Task: estimate the r²SCAN result for LiMg2TcN4 [Pmn21].
Answer: electron occupation of the 4d subshell per technetium atom 4.5, DOS-weighted average of E − E_VBM over occupied Tc 4d states -4.10 eV, electron occupation of the 2p subshell per nitrogen atom 4.4 and DOS-weighted average of E − E_VBM over occupied N 2p states -1.94 eV

Task: estimate the r²SCAN result for NbCoRhGa [F-43m].
Answer: electron occupation of the 4d subshell per niobium atom 4.2, mean energy of the filled niobium 4d states measured from the Fermi level -3.17 eV, electron occupation of the 3d subshell per cobalt atom 7.8, mean energy of the filled cobalt 3d states measured from the Fermi level -2.48 eV, electron occupation of the 4d subshell per rhodium atom 8.2 and mean energy of the filled rhodium 4d states measured from the Fermi level -3.49 eV

Q: What does r²SCAN give for Ga4TiO8 [C2/m]?
A: The electron occupation of the 2p subshell per oxygen atom is 4.9 and the DOS-weighted average of E − E_VBM over occupied O 2p states is -2.42 eV.

Task: estimate the r²SCAN result for Cr3Ni2Rh3 [Immm].
Answer: electron occupation of the 3d subshell per chromium atom 4.9, mean energy of the filled chromium 3d states measured from the Fermi level -2.05 eV, electron occupation of the 3d subshell per nickel atom 8.8, mean energy of the filled nickel 3d states measured from the Fermi level -1.93 eV, electron occupation of the 4d subshell per rhodium atom 8.3 and mean energy of the filled rhodium 4d states measured from the Fermi level -3.00 eV

Task: estimate the r²SCAN+rVV10 result for PbZrBr6 [C2/m].
Answer: electron occupation of the 6s subshell per lead atom 2.0, DOS-weighted average of E − E_VBM over occupied Pb 6s states -6.51 eV, electron occupation of the 6p subshell per lead atom 1.3, electron occupation of the 4d subshell per zirconium atom 2.5, electron occupation of the 4p subshell per bromine atom 5.3 and DOS-weighted average of E − E_VBM over occupied Br 4p states -1.70 eV

Task: estimate the r²SCAN+rVV10 result for Ca8As5S [I-4].
Answer: electron occupation of the 4s subshell per arsenic atom 1.8, mean energy of the filled arsenic 4s states measured from the Fermi level -9.35 eV, electron occupation of the 4p subshell per arsenic atom 4.9, mean energy of the filled arsenic 4p states measured from the Fermi level -1.20 eV, electron occupation of the 3p subshell per sulfur atom 5.4 and mean energy of the filled sulfur 3p states measured from the Fermi level -2.97 eV

Q: What does r²SCAN give for ZrIr5 [Cmmm]?
A: The electron occupation of the 4d subshell per zirconium atom is 3.1, the mean energy of the filled zirconium 4d states measured from the Fermi level is -3.41 eV, the electron occupation of the 5d subshell per iridium atom is 7.9 and the mean energy of the filled iridium 5d states measured from the Fermi level is -3.39 eV.

Q: What does r²SCAN give for Ca2Pt4CuSn3 [P-4m2]?
A: The electron occupation of the 5p subshell per tin atom is 3.0 and the mean energy of the filled tin 5p states measured from the Fermi level is -3.67 eV.

Q: What does r²SCAN give for Ti2NbC [C2/m]?
A: The electron occupation of the 3d subshell per titanium atom is 2.8, the mean energy of the filled titanium 3d states measured from the Fermi level is -2.20 eV, the electron occupation of the 4d subshell per niobium atom is 4.4, the mean energy of the filled niobium 4d states measured from the Fermi level is -1.47 eV, the electron occupation of the 2p subshell per carbon atom is 3.3 and the mean energy of the filled carbon 2p states measured from the Fermi level is -3.51 eV.

Q: What does r²SCAN give for La2CuSn [P21/m]?
A: The electron occupation of the 5d subshell per lanthanum atom is 2.1, the mean energy of the filled lanthanum 5d states measured from the Fermi level is -1.59 eV, the electron occupation of the 4f subshell per lanthanum atom is 0.1, the mean energy of the filled lanthanum 4f states measured from the Fermi level is -1.26 eV, the electron occupation of the 3d subshell per copper atom is 9.7 and the mean energy of the filled copper 3d states measured from the Fermi level is -3.00 eV.

Task: estimate the r²SCAN result for CaTiS3 [Pnma].
Answer: electron occupation of the 3d subshell per titanium atom 2.6, electron occupation of the 3p subshell per sulfur atom 4.9 and DOS-weighted average of E − E_VBM over occupied S 3p states -2.43 eV

Task: estimate the r²SCAN result for Ru5Ga4Ge [P4/mmm].
Answer: electron occupation of the 4s subshell per germanium atom 1.2, mean energy of the filled germanium 4s states measured from the Fermi level -9.79 eV, electron occupation of the 4p subshell per germanium atom 2.5 and mean energy of the filled germanium 4p states measured from the Fermi level -4.60 eV

Task: estimate the r²SCAN+rVV10 result for Cs2LuScS4 [P-3m1].
Answer: electron occupation of the 3p subshell per sulfur atom 5.0 and DOS-weighted average of E − E_VBM over occupied S 3p states -1.68 eV

Task: estimate the r²SCAN result for Sr2PdRhO6 [C2/m].
Answer: electron occupation of the 4d subshell per palladium atom 8.0, DOS-weighted average of E − E_VBM over occupied Pd 4d states -4.01 eV, electron occupation of the 4d subshell per rhodium atom 6.9, DOS-weighted average of E − E_VBM over occupied Rh 4d states -3.74 eV, electron occupation of the 2p subshell per oxygen atom 5.0 and DOS-weighted average of E − E_VBM over occupied O 2p states -3.09 eV

Q: What does r²SCAN give for Ba3Au4Ga4 [Immm]?
A: The electron occupation of the 5p subshell per barium atom is 6.0, the mean energy of the filled barium 5p states measured from the Fermi level is -13.71 eV, the electron occupation of the 5d subshell per gold atom is 9.7, the mean energy of the filled gold 5d states measured from the Fermi level is -4.84 eV, the electron occupation of the 4s subshell per gallium atom is 1.5 and the mean energy of the filled gallium 4s states measured from the Fermi level is -5.99 eV.

Task: estimate the r²SCAN+rVV10 result for ordered Mg0.5Zn0.5Se [P-4m2].
Answer: electron occupation of the 3d subshell per zinc atom 10, DOS-weighted average of E − E_VBM over occupied Zn 3d states -5.97 eV, electron occupation of the 4p subshell per selenium atom 5.3 and DOS-weighted average of E − E_VBM over occupied Se 4p states -1.87 eV

Q: What does r²SCAN+U give for ZnNiScO4 [C2/c]?
A: The electron occupation of the 3d subshell per zinc atom is 9.9, the DOS-weighted average of E − E_VBM over occupied Zn 3d states is -4.77 eV, the electron occupation of the 3d subshell per nickel atom is 8.1, the DOS-weighted average of E − E_VBM over occupied Ni 3d states is -3.43 eV, the electron occupation of the 3d subshell per scandium atom is 1.2 and the DOS-weighted average of E − E_VBM over occupied Sc 3d states is -3.34 eV.

Q: What does r²SCAN+rVV10 give for KMgPaTe3 [P21/m]?
A: The electron occupation of the 3p subshell per potassium atom is 6.0, the electron occupation of the 6d subshell per protactinium atom is 2.7, the electron occupation of the 5f subshell per protactinium atom is 1.8, the electron occupation of the 5s subshell per tellurium atom is 1.7 and the electron occupation of the 5p subshell per tellurium atom is 4.7.

Q: What does r²SCAN+rVV10 give for C5H5NICl [P-1]?
A: The electron occupation of the 2p subshell per carbon atom is 2.5, the DOS-weighted average of E − E_VBM over occupied C 2p states is -5.88 eV, the electron occupation of the 1s subshell per hydrogen atom is 0.6, the DOS-weighted average of E − E_VBM over occupied H 1s states is -6.88 eV, the electron occupation of the 2p subshell per nitrogen atom is 2.8 and the DOS-weighted average of E − E_VBM over occupied N 2p states is -7.11 eV.

Q: What does r²SCAN give for Sc3AgIn2 [P4/mmm]?
A: The electron occupation of the 5p subshell per indium atom is 2.5 and the mean energy of the filled indium 5p states measured from the Fermi level is -2.53 eV.

Task: estimate the r²SCAN+rVV10 result for ZrGeF6 [P2/c].
Answer: electron occupation of the 4d subshell per zirconium atom 1.5, DOS-weighted average of E − E_VBM over occupied Zr 4d states -4.88 eV, electron occupation of the 4s subshell per germanium atom 1.7, DOS-weighted average of E − E_VBM over occupied Ge 4s states -3.29 eV, electron occupation of the 4p subshell per germanium atom 0.9 and DOS-weighted average of E − E_VBM over occupied Ge 4p states -3.68 eV

Task: estimate the r²SCAN result for V5Fe6Al [Immm].
Answer: electron occupation of the 3d subshell per vanadium atom 3.9, mean energy of the filled vanadium 3d states measured from the Fermi level -2.45 eV, electron occupation of the 3d subshell per iron atom 6.8, mean energy of the filled iron 3d states measured from the Fermi level -2.82 eV, electron occupation of the 3p subshell per aluminum atom 2.8 and mean energy of the filled aluminum 3p states measured from the Fermi level -3.52 eV

Task: estimate the r²SCAN+rVV10 result for C6H6F4N4O8 [P21/c].
Answer: electron occupation of the 2p subshell per nitrogen atom 2.7, DOS-weighted average of E − E_VBM over occupied N 2p states -5.80 eV, electron occupation of the 2p subshell per fluorine atom 5.3 and DOS-weighted average of E − E_VBM over occupied F 2p states -4.64 eV

Task: estimate the r²SCAN result for ScFeAl [Imma].
Answer: electron occupation of the 3d subshell per scandium atom 1.9, mean energy of the filled scandium 3d states measured from the Fermi level -1.61 eV, electron occupation of the 3d subshell per iron atom 6.8, mean energy of the filled iron 3d states measured from the Fermi level -2.32 eV, electron occupation of the 3p subshell per aluminum atom 2.7 and mean energy of the filled aluminum 3p states measured from the Fermi level -2.90 eV